ScNb2Mn9 (space group C2/m); DFT-r2SCAN; crystal binding energy relative to isolated atoms: 3.83 eV atom⁻¹; density of states at the Fermi level: 0.63 per eV per atom; unenhanced Sommerfeld coefficient γ: 17.8 mJ/(mol K²); mass density: 6.65 g/cc
Y2ScHf3N6 (space group C2/m); DFT-r2SCAN; E_hull: 19 meV per atom; crystal binding energy relative to isolated atoms: 7.01 eV atom⁻¹; density of states at the Fermi level: 0.22 per eV per atom; unenhanced Sommerfeld coefficient γ: 6.2 mJ/(mol K²); mass density: 9.37 g/cc; formation energy per atom including spin-orbit coupling: -2.002 eV atom⁻¹